orthorhombic AsBiO3 [Pna2_1] | r²SCAN | conventional cell volume (Z = 4) 342.0 Å³
Cu | PW91 | unit cell volume 47.15 Å³ | number of atoms in the cell 4
monoclinic LuMn15Sb16Sr8 [Cm] | r2SCAN+rVV10 | volume of the conventional unit cell 2250 Å³ | number of formula units Z 2
monoclinic Ge3P8Si3 [Pm] | GGA-PBE | volume of the unit cell (14 atoms) 308.5 Å³ | volume per atom 22.04 Å³
Au5BO4 [P1] | r²SCAN | conventional cell volume (Z = 2) 305.0 Å³
ilmenite-type ZnSiO3 [R-3] | GGA-PBE | cell volume (hexagonal axes) 280.4 Å³ | number of atoms in the cell 30
La2NiO2 [I4/mmm] | HSE12 | unit-cell volume 173.5 Å³ | number of formula units Z 2
KAcPdO3 [C2/m] | r²SCAN | conventional cell volume (24 atoms) 404.2 Å³
monoclinic Cu2O5S [C2/m] | RPBE | volume of the conventional unit cell 427.8 Å³ | number of formula units Z 4
NbMo2SSe5 [Cm] | r2SCAN+D3(BJ) | unit cell volume (18 atoms) 367.2 Å³
MgCdTe2 [P3m1] | PET-OMat-S (machine-learned potential) | unit cell volume 141.7 Å³ | number of formula units Z 1
orthorhombic AgHgIS [P2_12_12_1] | HSE06 | volume of the unit cell 500.0 Å³ | number of formula units Z 4
L21 Co2GaSc | r²SCAN | cell volume (16 atoms) 212.5 Å³
monoclinic AlAs3GaIn3P2 [Pm] | GGA-PBEsol | volume of the unit cell (20 atoms) 497.7 Å³
Zr2WS2Se4 [P3m1] | r2SCAN+rVV10 | cell volume V 206.1 Å³ | number of atoms in the cell 9
RbIO3 [Cc] | r²SCAN | unit cell volume (Z = 4) 399.0 Å³ | volume per atom 19.95 Å³
RuTiCN [P63mc] | AM05 | cell volume V (Z = 2) 79.96 Å³
rhombohedral Cd2S7Zn5 [R3m] | r²SCAN | unit-cell volume (hexagonal axes) 887.6 Å³ | number of formula units Z 3
KCdWTe2Cl3 [R3] | r2SCAN+rVV10 | conventional cell volume (hexagonal axes) 2633 Å³ | number of atoms in the cell 96
Ta3W5 [Im-3m] | r²SCAN | conventional cell volume (16 atoms) 264.4 Å³
monoclinic MoNbS4 [Cm] | r2SCAN+D3(BJ) | cell volume (Z = 2) 221.1 Å³
tetragonal AgGaTe4Zn2 [I-42m] | SG4 | unit cell volume 460.3 Å³ | number of atoms in the cell 16
monoclinic Cd4MgSe6Zn [Pm] | LDA | volume of the unit cell 311.8 Å³ | number of atoms in the cell 12
KAcCu2Sb2 [P-3m1] | r2SCAN+rVV10 | unit cell volume (6 atoms) 166.1 Å³